{"formula": "romarchite (tin(II) oxide)", "case": "two-dimensional (2D) nanosheet, 2 layers thick", "xc": "rev-vdW-DF2", "cleavage energy [J/m²]": 0.42}